## PmScSiO5 in P-1
r2SCAN meta-GGA results
unit-cell volume: 199.7 Å³
number of formula units Z: 2
volume per atom: 12.48 Å³